Computed values

Formula  Space group  System  Method  Remark  Result
amorphous Si0.56Mg0.39Ti0.05O1.61  -  -  r²SCAN+rVV10  a learned potential made the glass  Cahill-Pohl minimum thermal conductivity at 300 K 1.2 W/mK; high-T Cahill-Watson-Pohl minimum thermal conductivity 1.4 W/mK; vL 6.41 km/s; transverse elastic wave velocity 3.57 km/s
trigonal InGaNAs  P3m1, no. 156  -  optB88-vdW  -  E_f -0.04 eV atom⁻¹
rhombohedral NaHoS2  R-3m, no. 166  -  r2SCAN  -  1D u_rms(Na) at 0 K 0.071 angstrom; 1D u_rms(Ho) at 0 K 0.034 angstrom; 1D u_rms(S) at 0 K 0.051 angstrom
Heusler TaCo2Al  -  iridium on the cobalt site, on 1 of 16 sublattice sites  r²SCAN+rVV10  -  average DOS within approximately ±0.4 eV of the Fermi level 0.201 states/eV per atom; spin polarization around the Fermi energy 98.56 %; net spin magnetization integrated over the cell 16 μB; maximum spin magnetic moment on a single atom 1.255 μB
tetragonal HfSiO4 (hafnium silicate)  I41/amd, no. 141  hafnium vacancy adjacent to antisite silicon on the hafnium sublattice  PBE0  the host may rearrange around Si_Hf–v_Hf(+3); the host may rearrange around Si_Hf–v_Hf(+2)  transition level ε(+2/+3) measured from the VBM 0.81 eV
CaCuTeF  P4/nmm  -1.5% biaxial strain in the (001) plane  LDA  -  strain-induced change in total energy 2.620 meV per atom; direction-averaged in-plane stress σip (positive for tension) -1.611 GPa
monoclinic hafnia  -  silicon on the hafnium site adjacent to barium on the hafnium site  HSE06  the host may rearrange around Ba_Hf–Si_Hf(0)  net spin magnetic moment ms at defect charge 0 0 μB
Mo5Nb3  P4/mmm  -  LDA  -  computed band gap 0.00 eV
tetragonal La2In2Ge2O  I4/mmm, no. 139  -  PBEsol  without LO-TO splitting  highest phonon wavenumber at q = 0 (without LO–TO splitting) 283 cm⁻¹
trigonal CsCuSnF6  P312, no. 149  -  r2SCAN  -  convex hull distance ΔE_hull 102 meV per atom; cohesive energy (E_coh) 3.92 eV atom⁻¹; mass per unit volume 3.96 g/cm3; E_form (SOC) -2.459 eV atom⁻¹
rhombohedral Au2BiSb3  R-3, no. 148  -  r²SCAN+rVV10  -  dNN(Au–Sb) 2.79 angstrom; dNN(Au–Bi) 2.82 angstrom
orthorhombic Cr5Rh6Zn  Immm, no. 71  -  r2SCAN  -  ⟨q_Bader⟩(Cr) 0.85 e; ⟨q_Bader⟩(Rh) -0.75 e; ⟨q_Bader⟩(Zn) 0.29 e